DFT results

Task: estimate the PBE+D3(BJ) result for In4SSe2Te (P3m1, trigonal).
Answer: volume of the conventional unit cell 242.2 Å³ and number of atoms in the cell 8

Task: estimate the r2SCAN meta-GGA result for Re3Ru (Imm2, orthorhombic).
Answer: volume of the conventional unit cell (8 atoms) 115.2 Å³

Q: What does r2SCAN meta-GGA give for Sc6O (P-31m)?
A: The volume of the unit cell (Z = 1) is 147.0 Å³.

Q: What does rigid-ion Morse (force field) give for CaO6SnSrTi (Pmmm, orthorhombic)?
A: The volume of the unit cell is 124.5 Å³ and the number of formula units Z is 1.

Task: estimate the DFT (PBEsol) result for Al4AsPSb2 (Cm, monoclinic).
Answer: unit cell volume (16 atoms) 403.5 Å³ and volume per atom 25.22 Å³

Q: What does DFT (PBE) give for ZrFe6Ge6 (P6/mmm)?
A: The volume of the unit cell is 180.0 Å³, the number of formula units Z is 1 and the volume per atom is 13.85 Å³.

Q: What does r2SCAN meta-GGA give for scheelite-type KO4Os?
A: The conventional cell volume is 407.3 Å³ and the number of formula units Z is 4.

Q: What does r2SCAN meta-GGA give for NaLaHg2F8 (I422)?
A: The unit cell volume is 352.3 Å³ and the number of formula units Z is 2.

Q: What does rev-vdW-DF2 give for fcc gold?
A: The unit cell volume is 70.15 Å³, the number of atoms in the cell is 4 and the volume per atom is 17.54 Å³.

Task: estimate the DFT (PBEsol) result for Ru2VZn (P4/mmm, tetragonal).
Answer: cell volume V 52.45 Å³ and number of atoms in the cell 4

Q: What does PET-MAD-S 1.6+D3(BJ) (machine-learned potential) give for SnGeSi2O8 (Pmmm)?
A: The unit cell volume (12 atoms) is 110.1 Å³.

Task: estimate the r2SCAN+rVV10 result for half-Heusler magnesium silver antimonide.
Answer: volume of the conventional unit cell (Z = 4) 272.5 Å³

Task: estimate the vdW-DF-C09 result for CdCl2-type manganous chloride (remark: not the ground state).
Answer: conventional cell volume (hexagonal axes, 9 atoms) 194.4 Å³

Q: What does rev-vdW-DF2 give for F2NP (Cmc21, orthorhombic)?
A: The unit cell volume (16 atoms) is 224.3 Å³ and the volume per atom is 14.02 Å³.

Q: What does AM05 give for spinel ZnIn2O4 (Fd-3m)?
A: The cell volume is 725.8 Å³, the number of atoms in the cell is 56 and the volume per atom is 12.96 Å³.

Task: estimate the r2SCAN meta-GGA result for GaMg2Pt (F-43m, cubic).
Answer: volume of the unit cell (16 atoms) 255.9 Å³

Task: estimate the MS-B86bl result for Au2Cr (Fmmm, orthorhombic).
Answer: volume of the conventional unit cell (12 atoms) 195.7 Å³

Q: What does PET-OMat-S (machine-learned potential) give for magnesium scandium sulfide thiospinel?
A: The unit cell volume (Z = 8) is 1226 Å³.

Task: estimate the r2SCAN+rVV10 result for SSeTi (P21/m, monoclinic).
Answer: unit cell volume 124.9 Å³, number of formula units Z 2 and volume per atom 20.82 Å³

Q: What does PET-MAD-S 1.6 (machine-learned potential) give for N2NbZr (R-3m, rhombohedral)?
A: The conventional cell volume (hexagonal axes, Z = 3) is 137.8 Å³.

Q: What does vdW-DF-C09 give for Al2CuPSe2 (F222, orthorhombic)?
A: The unit cell volume (24 atoms) is 518.9 Å³.

Task: estimate the MEAM (force field) result for Ni3Pd (Pmmm, orthorhombic).
Answer: unit cell volume (4 atoms) 48.20 Å³ and volume per atom 12.05 Å³

Task: estimate the r2SCAN+rVV10 result for TlSr2BiS4 (Cmmm).
Answer: unit cell volume 430.2 Å³ and number of formula units Z 2

Q: What does r2SCAN+D3(BJ) give for In4SSeTe2 (R3m, rhombohedral)?
A: The cell volume (hexagonal axes) is 760.8 Å³ and the number of atoms in the cell is 24.